First-principles data

With G0W0@r²SCAN, we obtain for KNa2BiO4 (space group P2/c) a one-shot GW band gap of 3.20 eV. With G0W0@r²SCAN, we obtain for Ca(SCN)2 (calcium thiocyanate) (space group C2/c) a one-shot GW band gap of 6.03 eV. With G0W0@r²SCAN, we obtain for RaZn3O4 (space group P2/c) a one-shot GW band gap of 3.55 eV.